Calculated properties

Formula & Symmetry & Functional & Result \\
\hline
strontium silver silicide SrAg$_2$Si$_2$ & P4/nmm & r2SCAN meta-GGA & average Bader charge of Sr 1.40 e; average Bader charge of Ag -0.51 e; average Bader charge of Si -0.19 e \\
Rh2HfGe & I4/mmm & r2SCAN meta-GGA & average Bader charge of Rh -0.79 e; average Bader charge of Hf 1.71 e; average Bader charge of Ge -0.13 e \\
Pd-Ga-Sn compound Pd$_8$GaSn$_2$ & Immm & r2SCAN meta-GGA & average Bader charge of Pd -0.29 e; average Bader charge of Ga 0.66 e; average Bader charge of Sn 0.83 e \\
CdHfTeO6 & P-31c & r2SCAN meta-GGA & average Bader charge of Cd 1.44 e; average Bader charge of Hf 2.72 e; average Bader charge of Te 3.43 e; average Bader charge of O -1.27 e \\
Ca-Ir-Ga compound Ca$_2$Ir$_3$Ga & R$\bar{3}$m & r2SCAN meta-GGA & average Bader charge of Ca 1.35 e; average Bader charge of Ir -1.01 e; average Bader charge of Ga 0.34 e \\
C$_{16}$H$_{15}$FN$_2$O$_4$ & P$\bar{1}$ & r²SCAN+rVV10 & average Bader charge of C 0.39 e; average Bader charge of H 0.13 e; average Bader charge of O -1.19 e; average Bader charge of N -1.34 e; average Bader charge of F -0.69 e \\
Mn2NiSb6 & P-31m & r2SCAN meta-GGA & average Bader charge of Mn 0.49 e; average Bader charge of Ni -0.16 e; average Bader charge of Sb -0.14 e \\
magnesium dodecaboride (MgB$_{12}$) & Fm$\bar{3}$m & r2SCAN meta-GGA & average Bader charge of Mg 1.74 e; average Bader charge of B -0.15 e \\
yttrium zirconium nickel phosphide YZrNi$_2$P$_2$ & P6$_3$/mmc & r2SCAN meta-GGA & average Bader charge of Y 1.77 e; average Bader charge of Zr 1.76 e; average Bader charge of Ni -0.53 e; average Bader charge of P -1.23 e \\
Y2SnSi2 & P4/mbm & r2SCAN meta-GGA & average Bader charge of Y 1.59 e; average Bader charge of Sn -0.55 e; average Bader charge of Si -1.31 e \\
Ag$_2$MgS$_4$Sb & I$\bar{4}$ & r²SCAN+rVV10 & average Bader charge of Ag 0.43 e; average Bader charge of Mg 1.67 e; average Bader charge of Sb 1.36 e; average Bader charge of S -0.97 e \\
calcium yttrium germanide CaY$_2$Ge$_2$ & P4/mbm & r2SCAN meta-GGA & average Bader charge of Ca 1.24 e; average Bader charge of Y 1.37 e; average Bader charge of Ge -1.85 e \\
AsKO$_6$Ru & P312 & r2SCAN meta-GGA & average Bader charge of K 0.91 e; average Bader charge of Ru 2.19 e; average Bader charge of As 2.77 e; average Bader charge of O -0.98 e \\
Na3USb3Se8 & R-3m & r²SCAN+rVV10 & average Bader charge of Na 0.85 e; average Bader charge of U 1.95 e; average Bader charge of Sb 1.09 e; average Bader charge of Se -0.97 e \\
La-Pd-Ag-Sn compound LaPdAgSn$_2$ & I$\bar{4}$m2 & r2SCAN meta-GGA & average Bader charge of La 1.56 e; average Bader charge of Pd -0.76 e; average Bader charge of Ag -0.42 e; average Bader charge of Sn -0.19 e \\
magnesium nickel manganese oxide Mg$_{14}$NiMnO$_{16}$ & Pmmm & r²SCAN+U & average Bader charge of Mg 1.74 e; average Bader charge of Ni 1.23 e; average Bader charge of Mn 1.47 e; average Bader charge of O -1.70 e \\
antimony trichloride difluoride (SbCl$_3$F$_2$) & I$\bar{4}$ & r²SCAN+rVV10 & average Bader charge of Sb 2.79 e; average Bader charge of Cl -0.45 e; average Bader charge of F -0.72 e \\
Co-Ni-Ir compound Co$_3$Ni$_4$Ir$_2$ & C2/m & r2SCAN meta-GGA & average Bader charge of Co 0.33 e; average Bader charge of Ni 0.08 e; average Bader charge of Ir -0.66 e \\
Sc-Co-Pt-Ga compound Sc$_2$CoPtGa$_4$ & Amm2 & r2SCAN meta-GGA & average Bader charge of Sc 1.59 e; average Bader charge of Co -0.85 e; average Bader charge of Pt -1.74 e; average Bader charge of Ga -0.15 e \\
C$_{13}$H$_{16}$N$_2$O$_4$ & P$\bar{1}$ & r²SCAN+rVV10 & average Bader charge of C 0.37 e; average Bader charge of H 0.08 e; average Bader charge of O -1.19 e; average Bader charge of N -0.70 e \\
ScAuGa5 & P4/mmm & r2SCAN meta-GGA & average Bader charge of Sc 1.44 e; average Bader charge of Au -1.15 e; average Bader charge of Ga -0.06 e \\
C$_{13}$H$_{14}$ClN$_3$O$_2$ & P2$_1$ & r²SCAN+rVV10 & average Bader charge of C 0.15 e; average Bader charge of H 0.08 e; average Bader charge of O -1.18 e; average Bader charge of N -0.17 e; average Bader charge of Cl -0.25 e \\
scandium nickel arsenide Sc$_3$Ni$_4$As$_4$ & Immm & r2SCAN meta-GGA & average Bader charge of Sc 1.57 e; average Bader charge of Ni -0.17 e; average Bader charge of As -1.01 e \\
S$_4$SbSc$_5$ & Immm & r2SCAN meta-GGA & average Bader charge of Sc 1.62 e; average Bader charge of Sb -1.62 e; average Bader charge of S -1.62 e \\